Computed values

At the EAM (force field) level, PdPt2CoNi (P4mm) shows a unit-cell volume of 131.8 Å³ and a number of atoms in the cell of 10.

At the DFT-PBEsol level, VFeN2 (P-4m2) shows a unit-cell volume of 39.30 Å³ and a number of formula units Z of 1.

At the DFT-PBEsol level, Mg2Cd5S5Se2 (Cm) shows a unit-cell volume (28 atoms) of 701.0 Å³.

At the DFT (r2SCAN) level, K4ZnGa12P10 (I-43m) shows a unit-cell volume (Z = 2) of 1110 Å³.

At the PET-OMat-S (machine-learned potential) level, layered hexagonal ScN shows a unit-cell volume (Z = 2) of 54.47 Å³ and a volume per atom of 13.62 Å³.

According to r2SCAN+rVV10, Rb2Mn3Te4 (Ibam) has a unit-cell volume (Z = 4) of 1181 Å³ and a volume per atom of 32.81 Å³.

According to DFT (r2SCAN), LaLuAl2O6 (R32) has a unit-cell volume (hexagonal axes) of 313.2 Å³ and a number of formula units Z of 3.

According to WC, AuAg2In (Fm-3m) has a unit-cell volume of 287.3 Å³ and a number of atoms in the cell of 16.